First-principles data

orthorhombic NaGa(TeO3)2 (Pbca)
functional: r²SCAN + spin-orbit coupling
spin-splitting energy ΔE (VB): 0.00 meV
k-linear spin-splitting coefficient of the valence band: 0.00 eV Å
spin splitting of the conduction band: 0.00 meV
conduction-band spin-splitting coefficient α: 0.00 eV Å